Calculated properties

* RhAsTe (space group Pca21): r²SCAN conduction-band effective mass 1.30 m₀
* Cu₃Ti gate on a-Al₂O₃: r2SCAN with HSE06 band edges (remark: a learned potential made the glass; doubtful) φ_Bp 4.56 eV
* AgLaBa₂ (space group #99): r²SCAN (remark: With all its spins parallel, the crystal lies 10 meV per spin above this order in r2SCAN, which is far more than in the model. So its spins don't follow the model, and none of these values can be relied on) average spin moment per La atom including induced moments 1.74 μ_B
* Pb₂ClF₅ (space group #107): GGA-PBEsol lowest zone-center optical phonon frequency (negative if imaginary) -41.13 cm⁻¹